formula & theory & remark & formation energy [eV/atom] \\
\hline
a-Ge₂₆Se₃₇S₃₇ & r2SCAN+D3 & a learned potential made the glass & -0.173 \\
amorphous La62Si20Al18 oxide & r²SCAN & a learned potential made the glass & -3.461 \\
a-Ge₃₉Si₈Te₃₁.₃Se₂₁.₇ & r2SCAN+D3 & a learned potential made the glass & -0.043 \\
a-Si₀.₅₂Al₀.₄Y₀.₀₈O₁.₅₈₁N₀.₁₁₉ & r²SCAN & a learned potential made the glass & -2.885 \\
a-Si₀.₆₆Al₀.₃₄O₁.₆₄₄N₀.₁₂₄ & r²SCAN & a learned potential made the glass & -2.793 \\